Computed values

Ce3Br7Cl (space group P3m1) by r2SCAN+rVV10 => net magnetic moment 0.4 μB per atom
tetragonal ScGeSbO<sub>6</sub> (space group P4<sub>2</sub>nm, No. 102), oxygen vacancy (VO), 4c site (0.21, 0.21, 0.83) by r2SCAN with HSE06 band edges (remark: further charges may be stable) => zero phonon line (hole capture at charge +1) 1.99 eV, relaxation energy (hole capture at charge +1) 1.31 eV, mean phonon energy (hole capture at charge +1) 53 meV, lower bound on the Huang Rhys factor (hole capture at charge +1) 25.0, classical barrier to nonradiative capture (hole capture at charge +1) 0.09 eV
alpha-AuSe by r2SCAN+rVV10 => formation energy -0.1 eV per atom [lab value: AuSe (α, C2/m): formation enthalpy -1.9 kcal/mol (298 K)]
Sc6GaAs2S3 (space group C2/m) by r2SCAN => formation energy -1.7 eV per atom
Cs3RhH6 (space group Fm-3m) by G0W0+BSE => refractive index at 589 nm with excitons 1.980
AgRhMo2O8 (space group P-3m1) by r2SCAN => volume 15 Å³ per atom
ReO3F (space group P2/c) by r2SCAN+rVV10 and r2SCAN => hole Frohlich coupling 7.34, mean longitudinal polar phonon 57 meV
monoclinic Y<sub>3</sub>AuSn<sub>3</sub> (space group C2/m, No. 12) by r2SCAN => theoretical band gap 0.0 eV
monoclinic CrUS<sub>4</sub> (space group P2/m, No. 10) by r2SCAN+rVV10 shifted to the HSE06 gap => refractive index at long wavelengths 2.75, electronic permittivity 7.54, refractive index at 589 nm 3.07, birefringence at long wavelengths 0.487, birefringence at 589 nm 0.686, onset of direct absorption at 1 per μm 2.40 eV
rhombohedral Mg<sub>2</sub>ScTaO<sub>6</sub> (space group R3, No. 146) by HSE06 => theoretical least direct gap 6.25 eV
orthorhombic Tl3AlCl6 (space group Cmc21) by r2SCAN+rVV10 => energy above hull 46 meV/atom, cohesive energy 3.33 eV/atom, density 4.40 g/cm³, formation energy with spin-orbit coupling -1.410 eV/atom
SrGaOsO6 (space group P312) by r2SCAN shifted to the HSE06 gap => refractive index at 589 nm (across c) 2.03, refractive index at 589 nm (along c) 2.42
monoclinic RbO<sub>3</sub> (space group P2<sub>1</sub>, No. 4) by r2SCAN shifted to the HSE06 gap => refractive index at long wavelengths 1.58, electronic permittivity 2.51, refractive index at 589 nm 1.62, birefringence at long wavelengths 0.290, birefringence at 589 nm 0.344, Abbe number 18
trigonal CaMnTeO<sub>6</sub> (space group P-31c, No. 163) by r2SCAN+SOC => magnetic anisotropy constant 0.11 MJ/m³, magnetic anisotropy energy 0.080 meV per magnetic atom
tetragonal MnLa<sub>2</sub>C<sub>2</sub> (space group I4/mmm, No. 139) by MACE-MPA-0 (machine-learned potential) => volume 20 Å³ per atom
hexagonal SrPd<sub>3</sub>In<sub>3</sub> (space group P6<sub>3</sub>/m, No. 176) by r2SCAN => electrons per atom (filled shells, Pd 4d) 9.5, band centre from the Fermi level (filled shells, Pd 4d) -3.07 eV, electrons per atom (filled shells, In 5s) 1.3, band centre from the Fermi level (filled shells, In 5s) -5.61 eV, electrons per atom (filled shells, In 5p) 2.0, band centre from the Fermi level (filled shells, In 5p) -2.79 eV
tetragonal Sc<sub>9</sub>GaAl<sub>2</sub> (space group P4/mmm, No. 123) by r2SCAN => field gradient Vzz (Ga) 0.25 ×10²¹ V/m², field gradient's asymmetry (Ga) 0.00, quadrupole coupling size (Ga) 1.04 MHz, highest NQR line (Ga) 0.518 MHz, field gradient Vzz (Al) -0.05 ×10²¹ V/m², field gradient's asymmetry (Al) 0.00
triclinic C<sub>10</sub>H<sub>14</sub>CdN<sub>4</sub>O<sub>4</sub> (space group P-1, No. 2) by HSE06 => theoretical band gap 6.0 eV
Mg3N2 (space group P63/mmc), at 600 K by r2SCAN => cubic forces at classical thermal displacements percent of harmonic 22, four phonon percent of heat carrying phonons scattering 10, tunnelling percent of conductivity 13
tetragonal Mo<sub>2</sub>MnB<sub>2</sub> (space group P4/mbm, No. 127), (100) face, outermost layer half a layer of Mn, subsurface B by r2SCAN => tensile surface stress averaged over directions 2.8 N/m
trigonal K<sub>2</sub>IrF<sub>6</sub> (space group P-3m1, No. 164), (0001) face, outermost layer K, subsurface 3 F by r2SCAN => moment within spheres of topmost atoms (Ir) 0.52 μB
tetragonal Zr<sub>2</sub>MnAl (space group P4/mmm, No. 123) by r2SCAN => unscreened plasma energy of free electrons 2.98 eV, least unscreened plasma energy over polarisations 1.93 eV, lowest plasmon 15.75 eV, plasmonic quality −ε1/ε2 at 633 nm 0.45, sunlight absorbed by an opaque piece 39 %, daylight through a 10 nm film 27 %
orthorhombic C<sub>10</sub>H<sub>18</sub>AuClCuN<sub>4</sub>O<sub>4</sub> (space group C222<sub>1</sub>, No. 20) by r2SCAN+rVV10 => energy above hull 423 meV/atom, cohesive energy 4.18 eV/atom, density 2.38 g/cm³, formation energy with spin-orbit coupling -0.107 eV/atom
cubic Fr<sub>2</sub>TlGaF<sub>6</sub> (space group Fm-3m, No. 225) by r2SCAN => mean Bader charge (Fr) 0.93 e, mean Bader charge (Tl) 0.88 e, mean Bader charge (Ga) 2.18 e, mean Bader charge (F) -0.82 e
rhombohedral BaCN<sub>2</sub> (space group R-3m, No. 166), +1% equibiaxial strain in (0001) by r2SCAN => volume 21 Å³ per atom
orthorhombic MoIr<sub>5</sub> (space group Cmmm, No. 65) by r2SCAN => field gradient Vzz (Mo) 1.59 ×10²¹ V/m², quadrupole coupling size (Mo) 0.848 MHz, highest NQR line (Mo) 0.251 MHz
In2(CN2)3 (space group R-3c), In on N's site by r2SCAN with HSE06 band edges => transition level above valence band (+4/+2) 1.21 eV, transition level below conduction band (+4/+2) 2.16 eV
hexagonal GeNb<sub>3</sub>S<sub>6</sub> (space group P6<sub>3</sub>/mcm, No. 193) by r2SCAN => highest mode slope 3.4 cm-1/GPa, highest mode Gruneisen parameter 0.56, least Gruneisen parameter of modes from 50 cm-1 0.08, bulk modulus 66 GPa
tetragonal Sr<sub>2</sub>CuAu<sub>3</sub>Sn<sub>4</sub> (space group P-4m2, No. 115) by r2SCAN => volume 24 Å³ per atom
tetragonal SnSi<sub>2</sub>Ge<sub>3</sub> (space group I-4m2, No. 119), uniaxial strain ε = +2% along [001] by LC-ωPBE => theoretical smallest direct gap 5.343 eV
triclinic C<sub>20</sub>H<sub>10</sub>BF<sub>2</sub>N<sub>3</sub>S<sub>4</sub> (space group P-1, No. 2), carbon vacancy (VC), 2i site at (0.26, 0.98, 0.23), in equilibrium with the host's decomposition products by r2SCAN+rVV10 with HSE06 band edges => formation energy with Fermi level in mid gap 0.52 eV
monoclinic MnCrSe<sub>4</sub> (space group C2/m, No. 12) by r2SCAN+rVV10 => magnetisation 0.50 T, spin polarisation at Fermi level 45 %